Calculations on amorphous 37.9In2O3–62.1ZnO (mol%) with r2SCAN+rVV10 (remark: a learned potential made the glass) yield a mass density of 6.39 g cm⁻³.
Calculations on the N_O defect in orthorhombic yttrium metaborate (Ibam) (on the crystallographic 16k site with (x, y, z) = (0.15, 0.4, 0.15)) with DFT-HSE06 yield a (0/-1) acceptor level above the valence band of 2.92 eV and a (0/-1) acceptor level below the conduction band of 4.01 eV.
Calculations on rhombohedral BaSrF2 (R-3m) (ε_biax = -1.5% in the (0001) plane) with HSE12s yield a wavenumber of the lowest-lying optical phonon at the Brillouin zone centre (negative if imaginary) of 75.43 cm^-1.
Calculations on tetragonal nickel(III) phosphate (I41md) with DFT-r2SCAN yield a total magnetic moment per atom of 0.17 μB per atom.